First-principles data

La2Ag3Zn4In intermetallic (P-4m2, no. 115)
functional: DFT-r2SCAN
maximum ρλ over the transport axes: 28.0 ×10⁻¹⁶ Ω m²